Computed values

| Crystal | Symmetry | Theory | Remark | Result |
|---|---|---|---|---|
| monoclinic AsS2 | C2, no. 5 | SCAN+rVV10 | - | unit cell volume 561.7 Å³; number of formula units Z 8 |
| tetragonal Cd2P4SiSn | I-4, no. 82 | GGA-PBEsol | - | volume of the unit cell 366.6 Å³; number of atoms in the cell 16; volume per atom 22.91 Å³ |
| cubic aluminium | Fm-3m, no. 225 | SCAN | - | unit cell volume (4 atoms) 64.33 Å³; volume per atom 16.08 Å³ |
| tetragonal Be7CaCu16Ge8Te32 | P-4, no. 81 | HSEsol | - | unit cell volume (64 atoms) 1633 Å³ |
| tetragonal C3HfNb2 | I4/mmm, no. 139 | r²SCAN | - | cell volume V 139.4 Å³; number of formula units Z 2 |
| tetragonal Co4NiRhRu2 | P4/mmm, no. 123 | MACE-MPA-0 (machine-learned potential) | - | volume of the unit cell (8 atoms) 97.78 Å³ |
| orthorhombic cobalt monoboride | Pnma, no. 62 | GGA-PBEsol | - | volume of the unit cell 60.14 Å³; number of formula units Z 4 |
| tetragonal Pb4S3Se2Sn | I4/mmm, no. 139 | GGA-PBEsol | - | volume of the unit cell (20 atoms) 527.0 Å³ |
| hexagonal NiRu3 | P-6m2, no. 187 | GGA-PBEsol | - | cell volume 50.95 Å³; number of atoms in the cell 4 |
| monoclinic AlO8VW2 | P2/c, no. 13 | r2SCAN+U | - | volume of the unit cell 246.2 Å³; number of formula units Z 2; volume per atom 10.26 Å³ |
| tetragonal AlMoTaTi3 | I4/mmm, no. 139 | optB86b-vdW | - | unit cell volume 392.5 Å³; number of atoms in the cell 24 |
| orthorhombic CeO3Rb2 | Cmc2_1, no. 36 | HSE | - | volume of the conventional unit cell (24 atoms) 523.9 Å³ |
| In2Si2O7 | C2/m | PBEsol+D3 | - | volume of the conventional unit cell 264.0 Å³; number of atoms in the cell 22 |
| MgAl2SiN4 | Pc | r²SCAN | - | cell volume (Z = 2) 167.8 Å³ |
| orthorhombic lithium hydroselenide | Ama2, no. 40 | r²SCAN | - | unit cell volume (Z = 4) 220.2 Å³ |
| rhombohedral BaCa8Sr6 | R-3, no. 148 | r²SCAN | - | volume of the conventional unit cell (hexagonal axes) 2262 Å³; number of atoms in the cell 45; volume per atom 50.27 Å³ |
| tetragonal Ge11O32Si5 | P-4, no. 81 | r²SCAN | - | unit cell volume 744.5 Å³; number of formula units Z 1; volume per atom 15.51 Å³ |
| rock salt lead sulphide | - | LDA | - | cell volume (8 atoms) 198.8 Å³ |
| Bi3SbTe3 | P21/m | GGA-PBEsol | - | volume of the unit cell (Z = 2) 488.7 Å³ |
| monoclinic SSeSr6Te4 | C2/m, no. 12 | GGA-PBEsol | - | unit cell volume 800.6 Å³; number of formula units Z 2 |
| Y2Cr2In | Cmmm | PET-OMat-S (machine-learned potential) | doubtful: it relaxed to a cell whose proportions differ from the given one's by over 8% | unit cell volume 230.3 Å³; number of formula units Z 2 |
| Zn4SSe3 | P-43m | r²SCAN | - | unit cell volume 175.2 Å³; number of formula units Z 1 |
| orthorhombic Nb2Se8VW | Cmmm, no. 65 | r²SCAN | - | cell volume (24 atoms) 545.6 Å³ |
| AlBN2 | Cm | rev-vdW-DF2 | - | volume of the unit cell 243.4 Å³; number of formula units Z 6 |
| orthorhombic BaPdZn2 | Cmcm, no. 63 | r²SCAN | - | unit-cell volume 375.5 Å³; number of formula units Z 4 |
| cubic tin(II) oxide | Fm-3m, no. 225 | SevenNet-0 (machine-learned potential) | - | unit cell volume (8 atoms) 133.3 Å³; volume per atom 16.67 Å³ |
| cubic GePd7 | Fm-3m, no. 225 | r2SCAN+rVV10 | - | volume of the unit cell (32 atoms) 471.3 Å³; volume per atom 14.73 Å³ |
| triclinic C8H6ClI | P1, no. 1 | r2SCAN+rVV10 | - | conventional cell volume 801.3 Å³; number of atoms in the cell 64 |
| BeCo2Si | Fm-3m | MACE-MPA-0 (machine-learned potential) | - | unit cell volume 153.2 Å³; number of formula units Z 4 |
| cubic GeTi | Fm-3m, no. 225 | PET-OMat-S (machine-learned potential) | - | unit cell volume (Z = 4) 140.2 Å³ |
| InGa2N3 | Imm2 | r²SCAN | - | unit cell volume (12 atoms) 152.4 Å³ |
| trigonal Hg3S2Se2Zn | P3m1, no. 156 | GGA-PBEsol | - | volume of the conventional unit cell 204.5 Å³; number of formula units Z 1 |